vdW-DF3-opt2 predicts that La6Al3ZnCd2 (space group Cmmm) has a formation energy of -0.36 eV/atom.
r²SCAN predicts that the (011) surface of V3B8 (space group Fmmm) has a surface energy of 2.84 J/m2.